Simulation summary

Compound & Space group & System & Method & Cleavage energy [J/m2] \\
\hline
nickel chromate (NiCrO$_{4}$) & C2/m, no. 12 & sheet, 2L & PBE+D3(BJ) & 0.34 \\
NbSe2 & P63/mmc & sheet, 4 layers & PBE+D3(BJ) & 0.66 \\
1T-titanium diselenide & - & sheet, 2L & LDA & 0.31 \\
ScCl3 & R-3 & sheet, 1 layer & PBE+D3(BJ) & 0.18 \\
monoclinic ordered Sb$_2$S$_{0.5}$Se$_{0.5}$Te$_2$ & Cm & sheet, 1L & PET-MAD-S 1.6+D3(BJ) (machine-learned potential) & 0.38 \\
BN & P-6m2 & sheet, 1 layer & optB88-vdW & 0.42 \\
In2TeSe & Cm & sheet, 1 layer & PET-OMat-S+D3(BJ) (machine-learned potential) & 0.30 \\
Hg$_{2}$PBr & R3m, no. 160 & sheet, 3L & LDA & 0.25 \\